Computed values

| formula | symmetry | case | method | remark | result |
|---|---|---|---|---|---|
| Cu2Ca3O4I2 | I4/mmm | - | r2SCAN+rVV10 | - | electron affinity (EA) of a single layer 5.76 eV; layer thickness between outermost atomic planes 9.57 Å; monolayer strain on release from the crystal 0.0 %; bulk interlayer spacing 12.81 Å; shortest interlayer contact 4.25 Å |
| CaPd5As2 | Immm | - | r2SCAN meta-GGA | - | a-axis plasma energy 3.0 eV; plasma frequency along the b axis 3.6 eV; ħω_p,c 3.4 eV |
| AgNaGeBr4 | Imma | - | r2SCAN+rVV10 | - | E above hull 38 meV per atom; energy of cohesion 2.88 eV atom⁻¹; density 4.30 g/cm3 |
| ordered Cd0.125Zn0.875Se | F-43m | indium on the cadmium site | HSE06 hybrid DFT | further charges may be stable | (+/0) defect level above the top of the valence band 2.19 eV; (+/0) defect level below the bottom of the conduction band 0.02 eV |
| HfSc2MgS6 | R3 | - | r2SCAN meta-GGA | - | single-crystal elastic constant C11 132 GPa; single-crystal elastic constant C12 63.4 GPa; single-crystal elastic constant C13 58.1 GPa; single-crystal elastic constant C33 135 GPa; single-crystal elastic constant C44 41.3 GPa; single-crystal elastic constant C14 -1.9 GPa |
| Li6HoB3O9 | P2_1/c | magnesium on the holmium site | r2SCAN with HSE06 band edges | further charges may be stable | emission FWHM at 300 K for electron capture in charge state 0 0.91 eV |
| hexagonal BeO(10-10)/rhombohedral MnTiO3(0001) heterostructure | - | - | r2SCAN+rVV10 with HSE06 band edges | - | hole barrier from BeO into MnTiO3 -1.43 eV; electron barrier from MnTiO3 into BeO 4.81 eV |
| Li2Ga2GeS6 | Fdd2 | - | r2SCAN meta-GGA | - | static relative permittivity 9.3 |
| ZrGe2O6 | C2/c | chlorine on the oxygen site, 8f site at (0.13, 0.49, 0.95), most favorable growth conditions for the defect | r2SCAN with HSE06 band edges | - | formation energy (EF = Eg/2) 0.60 eV |
| Bi6PtLa12Se5 | C2/m | - | r2SCAN+rVV10 | - | calculated band gap 0.00 eV |
| ordered Hf0.75Ti0.25C | Pmmm | - | GGA-PBEsol | - | formation energy from the elements -0.97 eV atom⁻¹ |
| CsNiCl3-type CdCsBr3 | - | cesium on the cadmium site | r2SCAN+rVV10 with HSE06 band edges | further charges may be stable | (0/−) defect level above the top of the valence band 1.33 eV; (0/−) defect level below the bottom of the conduction band 2.79 eV |
| Ag4Cu3 | I4/mmm | - | r2SCAN meta-GGA | - | density of electronic states at εF 0.28 per eV per atom |
| Hg2BeTe3 | P3m1 | - | AK13 | - | average electron effective mass 0.08 m0 |
| CrInO4Cl | C2/m | - | r2SCAN meta-GGA | - | E above hull 0.0 meV per atom; energy of cohesion 4.36 eV atom⁻¹; density 3.64 g/cm3 |
| Hf2NbMn3 | P63/mmc | - | r2SCAN meta-GGA | - | formation energy from the elements -0.12 eV atom⁻¹ |
| C11H10CdN2O5 | P-1 | - | r2SCAN+rVV10 | - | effective mass of electrons at an angle of 15° to the crystallographic b axis 5.6 m0; me* (14° from [101]) 12 m0; me* (16° from [10−1]) 21 m0 |
| Pt2PdSr | R-3m | - | r2SCAN meta-GGA | - | reflectivity at 450 nm 55 %; reflectivity at 550 nm 61 %; reflectivity at 633 nm 64 %; reflectivity at 650 nm 64 % |
| SrMgGe | Pnma | - | r2SCAN + spin-orbit coupling | The undoped crystal's own electrons and holes change the coefficient by 10 μV/K or more up to 10¹⁹ per cm³ at 600 K and up to 10²⁰ at 900 K, and the second set's often at heavier doping and lower temperature too. Those values, of which some even have their sign reversed, hang on the gap, and on giving electrons and holes the same relaxation time. r2SCAN usually makes a gap too narrow. HSE06 gives these bands a gap of 0.35 eV | Sa (undoped, 300 K) 244 uV/K; Sa (undoped, 600 K) 77 uV/K; Sa (undoped, 900 K) 21 uV/K; intrinsic Sbb(300 K) -422 uV/K; intrinsic Sbb(600 K) -220 uV/K; intrinsic Sbb(900 K) -136 uV/K |
| USi | Pnma | - | BEEF-vdW | - | net magnetic moment μ 0.89 Bohr magnetons per atom |
| ScCu2Ga deposited on Ge(110) | - | - | r2SCAN with HSE06 band edges | this method failed its lab check | n-type SBH 0.49 eV; p-type SBH 0.16 eV |
| Li2PbF6 | R3 | - | PET-MAD-S 1.6 (machine-learned potential) | - | lowest ω_opt(Γ) (< 0 if imaginary) 128.8 cm^-1 |
| V2Zn3Pb3PoO14 | P321 | - | r2SCAN meta-GGA | - | E above hull 11 meV per atom; energy of cohesion 4.52 eV atom⁻¹; density 6.62 g/cm3; ΔEf with SOC -1.659 eV atom⁻¹ |
| LaSr2F7 | P3m1 | - | r2SCAN meta-GGA | - | modulus of elasticity in shear 30.0 GPa; Young's modulus E 80.7 GPa; Poisson ratio (ν) 0.35; density 5.01 g/cm3; bulk modulus B 87.2 GPa; universal anisotropy index A^U 1.3 |